Calculated properties

Q: What does DFT-r2SCAN give for V6GeP (Pm-3)?
A: The cell volume is 101.8 Å³ and the number of formula units Z is 1.

Q: What does rev-vdW-DF2 give for WMoTe4 (Cm)?
A: The cell volume is 307.0 Å³ and the number of formula units Z is 2.

Task: estimate the DFT-HSE06 result for Sc3CuO6 (P-1).
Answer: cell volume 108.4 Å³ and number of atoms in the cell 10

Q: What does DFT-r2SCAN give for Yb3Cu4Ge4 (Immm)?
A: The volume of the unit cell (22 atoms) is 382.1 Å³.

Q: What does DFT-r2SCAN give for Sr2ZrTiO6 (Pm)?
A: The unit-cell volume is 175.0 Å³, the number of formula units Z is 1 and the volume per atom is 17.50 Å³.

Q: What does DFT-r2SCAN give for K2NiF6 (R-3m)?
A: The cell volume V (hexagonal axes, Z = 9) is 1122 Å³.

Q: What does PET-OMat-S (machine-learned potential) give for BaSrPdAg (C2)?
A: The volume of the conventional unit cell is 256.9 Å³, the number of formula units Z is 2 and the volume per atom is 32.11 Å³.

Q: What does HSE12s give for CoCu2In2 (P3m1) (remark: doubtful)?
A: The cell volume V is 88.33 Å³ and the number of atoms in the cell is 5.

Task: estimate the DFT-r2SCAN result for CaHg4F10 (I4/m).
Answer: volume of the unit cell (Z = 2) 422.4 Å³

Task: estimate the PET-OMat-S (machine-learned potential) result for CdSb (P4/mmm).
Answer: conventional cell volume (4 atoms) 115.5 Å³ and volume per atom 28.88 Å³

Q: What does DFT-PBE give for CoSbS (P213)?
A: The conventional cell volume (12 atoms) is 199.6 Å³.

Task: estimate the LDA+SOC result for BaPtZn3 (Pm-3m).
Answer: cell volume 110.6 Å³, number of atoms in the cell 5 and volume per atom 22.12 Å³

Task: estimate the DFT-r2SCAN result for V2Pd9Ag (P4/mmm).
Answer: unit cell volume 178.0 Å³, number of formula units Z 1 and volume per atom 14.83 Å³

Q: What does r2SCAN+D3(BJ) give for rhombohedral BiI3 (R-3)?
A: The cell volume (hexagonal axes) is 1046 Å³ and the number of formula units Z is 6.

Q: What does r2SCAN+rVV10 give for Li3SnGe2 (Cmcm)?
A: The unit-cell volume is 444.7 Å³ and the number of formula units Z is 4.

Q: What does DFT-r2SCAN give for CaPdAgSi2 (I-4m2)?
A: The volume of the conventional unit cell is 181.3 Å³ and the number of formula units Z is 2.

Q: What does MACE-MPA-0 (machine-learned potential) give for BaSr2MgBi2O (I4mm)?
A: The unit cell volume (Z = 2) is 474.0 Å³.

Q: What does MACE-MPA-0 (machine-learned potential) give for VFeSb (P63/mmc)?
A: The cell volume (Z = 2) is 87.99 Å³ and the volume per atom is 14.66 Å³.

Task: estimate the DFT-r2SCAN result for Mn2FeH6 (Fm-3m).
Answer: volume of the conventional unit cell 245.5 Å³ and number of atoms in the cell 36

Q: What does HISS give for Li2Si (R-3m)?
A: The unit-cell volume (hexagonal axes) is 300.4 Å³ and the number of atoms in the cell is 18.

Task: estimate the DFT-PBE result for pseudobrookite MgTi2O5.
Answer: volume of the conventional unit cell (32 atoms) 372.5 Å³

Task: estimate the OFR2 result for Hg2Sn4Se5Te (P3m1).
Answer: cell volume 310.8 Å³ and number of formula units Z 1

Q: What does r2SCAN+D4 give for NbNBr2 (Cmcm)?
A: The volume of the unit cell is 490.4 Å³ and the number of atoms in the cell is 16.

Q: What does HSE06+D3 give for InAsS3 (Cmc21)?
A: The cell volume V is 414.2 Å³, the number of atoms in the cell is 20 and the volume per atom is 20.71 Å³.